Ba2Ca(BO3)2 [C2/m], N on O's site, site 8j at 0.02 0.28 0.27 by r2SCAN with HSE06 band edges => (1+/0) CTL above the VBM 0.92 eV, (1+/0) CTL below the CBM 4.98 eV, (0/1−) CTL above the VBM 2.85 eV, (0/1−) CTL below the CBM 3.05 eV